- Ag2LaY [No. 38]: PBEsol (remark: without LO-TO splitting) highest Γ-point phonon frequency 133 cm-1